Crystal & Space group & Functional & Result \\
\hline
silver (Ag) & Fm-3m & DFT-PBE & cell volume (4 atoms) 71.21 Å³ \\
silver gallium selenide (AgGaSe2) & Ibam & HSE06+D3 & cell volume (Z = 4) 376.6 Å³; volume per atom 23.54 Å³ \\
CsLuNiO3 & Cmcm & r²SCAN+U & cell volume (24 atoms) 419.3 Å³ \\
Mg2RhAu3Zn10 & Cm & DFT-r2SCAN & cell volume V 501.3 Å³; number of formula units Z 2 \\